Simulation summary

Rb2CaCl2I2 (I4/mmm) was studied in r2SCAN+D3(BJ), where its volume of the unit cell equals 523.1 Å³, its number of formula units Z equals 2 and its volume per atom equals 37.37 Å³.
the cesium neptunium selenide CsNp₂Se₆ (C2/m) was studied in r2SCAN+rVV10, where its volume of the conventional unit cell equals 556.6 Å³ and its number of atoms in the cell equals 18.
Within r²SCAN, tin(II) fluoride (P4₂/mnm) is found to have a conventional cell volume (Z = 2) of 114.1 Å³.
Within PET-OMat-S+D3(BJ) (machine-learned potential), Cd4ZnS2Se3 (Imm2) is found to have a cell volume V (20 atoms) of 518.3 Å³.
the ruthenium germanide Ru₂Ge (P6₃/mmc) was studied in BEEF-vdW, where its volume of the conventional unit cell (6 atoms) equals 86.19 Å³.
BaZrRh5As2 (P4/mmm) was studied in GGA-PBE, where its unit-cell volume equals 168.3 Å³ and its number of formula units Z equals 1.
Within r2SCAN+rVV10, the calcium carbide CaC₃ (R3̄m) is found to have a conventional cell volume (hexagonal axes, Z = 12) of 729.1 Å³ and a volume per atom of 15.19 Å³.
the strontium calcium nitride SrCa₂N₂ (C2/m) was studied in r²SCAN, where its cell volume (30 atoms) equals 564.3 Å³.
calcite-type indium orthoborate (R3̄c) was studied in GGA-PBEsol, where its cell volume (hexagonal axes) equals 314.8 Å³ and its number of formula units Z equals 6.
Within GGA-PBEsol, wurtzite cadmium selenide (P6₃mc) is found to have a cell volume V (4 atoms) of 113.0 Å³.
Within HSE, BiPdPtSbSc₂ (I2₁2₁2₁) is found to have a volume of the unit cell of 523.7 Å³, a number of atoms in the cell of 24 and a volume per atom of 21.82 Å³.
AuNiIn (P63/mmc) was studied in MACE-MPA-0 (machine-learned potential), where its volume of the unit cell equals 98.98 Å³, its number of formula units Z equals 2 and its volume per atom equals 16.50 Å³.
Hf8In (I4/mmm) was studied in r²SCAN, where its conventional cell volume equals 399.3 Å³, its number of atoms in the cell equals 18 and its volume per atom equals 22.18 Å³.
InB7P8 (Imm2) was studied in PBE+D3(BJ), where its unit cell volume equals 536.0 Å³ and its number of atoms in the cell equals 32.
Within PET-OMat-S (machine-learned potential), TiHfCN (R3m) is found to have a unit cell volume (hexagonal axes) of 132.7 Å³ and a number of formula units Z of 3.
the thallium copper oxide TlCuO₂ (P6₃/mmc) was studied in MACE-MPA-0 (machine-learned potential), where its unit cell volume (Z = 2) equals 128.0 Å³.
Cd2PbAs2 (P-3m1) was studied in r2SCAN+rVV10, where its cell volume V (5 atoms) equals 124.9 Å³ and its volume per atom equals 24.98 Å³.
Within r²SCAN, aluminum monoselenide (R3m) is found to have a volume of the conventional unit cell (hexagonal axes, Z = 6) of 312.7 Å³ and a volume per atom of 26.06 Å³.
Within GGA-PBEsol, Ni2Pd6Te (I4/mmm) is found to have a conventional cell volume of 531.4 Å³ and a number of atoms in the cell of 36.
the barium indium aluminum telluride BaInAlTe₄ (I222) was studied in r2SCAN+rVV10, where its cell volume (14 atoms) equals 506.7 Å³.
Within r²SCAN, Y6RhZn5 (Cmmm) is found to have a volume of the conventional unit cell (24 atoms) of 529.7 Å³.
LaPbAlTiO6 (P4/nmm) was studied in GGA-PBEsol, where its unit cell volume equals 228.6 Å³ and its number of atoms in the cell equals 20.
Within MACE-MPA-0+D3(BJ) (machine-learned potential), the magnesium zinc telluride MgZnTe₂ (R3m) is found to have a conventional cell volume (hexagonal axes) of 740.1 Å³, a number of formula units Z of 6 and a volume per atom of 30.84 Å³.
Within GGA-PBE, SrZrPt₂Bi₂ intermetallic (R3m) is found to have a volume of the unit cell (hexagonal axes) of 483.4 Å³, a number of formula units Z of 3 and a volume per atom of 26.85 Å³.